Computed values

formula & symmetry & case & measured & theory & remark & result \\
\hline
La3MgGaSe7 & P63 & - & - & r2SCAN+rVV10 & - & mean electron effective mass 1.40 electron masses \\
6H-SiC & P63mc & (11-20) surface, ending in SiC over SiC & SiC (hexagonal, P63mc): mean surface energy = 3 J/m² & r2SCAN & - & surface energy 3.1 J/m² \\
La4CoRh & C2/m & - & - & r2SCAN & - & bulk modulus 25 GPa \\
ordered SrIn0.5Ga0.5 & P21/m & - & - & r2SCAN & - & elastic constant (C11) 56.3 GPa; elastic constant (C12) 18.8 GPa; elastic constant (C13) 15.3 GPa; elastic constant (C22) 64.4 GPa; elastic constant (C23) 24.3 GPa; elastic constant (C33) 39.8 GPa \\
ScMo5 & C2/m & biaxial ε∥ = -1.5%, (001) plane & - & HSEsol & - & density of states within about 0.2 eV of the Fermi level 0.534 states/eV per atom; energy relative to the unstrained cell 9.813 meV/atom; mean in-plane stress, positive in tension -6.917 GPa \\
MgRu2Ge2 & I4/mmm & - & - & r2SCAN & - & density 8.42 g/cm³; cohesive energy 4.70 eV/atom; states at Fermi level 0.069 per eV per atom \\
In2CuO4 & P4/ncc & on the lattice of Bi2CuO4 & - & PBEsol & - & lowest optical phonon at the zone centre (negative if imaginary) 21.83 cm⁻¹ \\
Mo (111)/1L-SnS2 junction & - & - & - & r2SCAN+rVV10 & the sheet didn't stay whole & unrelaxed work of separation 8.101 J/m²; spacing 0.935 Å; work function of the contact 4.134 eV; change of vacuum level on adding the sheet 1.794 eV \\
Ca5Ir2Bi & I4/mcm & - & - & r2SCAN & - & field gradient Vzz (Bi) 3.53 ×10²¹ V/m²; field gradient's asymmetry (Bi) 0.00; quadrupole coupling size (Bi) 36.0 MHz; highest NQR line (Bi) 6.00 MHz \\
HP2-SiS2 & P21/c & point defect Si_i & - & r2SCAN with HSE06 band edges & - & transition level above valence band (-1/-2) 3.24 eV; transition level below conduction band (-1/-2) 0.62 eV \\
alpha-P3N5(100) surface & C2/c & PN2-terminated, with PN, PN2 and N beneath & - & r2SCAN & - & surface energy 0.9 J/m² \\
Mg3Pt4Si2 & C2/m & - & - & r2SCAN & - & shear modulus 37.3 GPa; Young's modulus 101 GPa; Poisson ratio 0.35; density 10.4 g/cm³; hydrostatic bulk modulus 92.2 GPa; universal anisotropy index 1.4 \\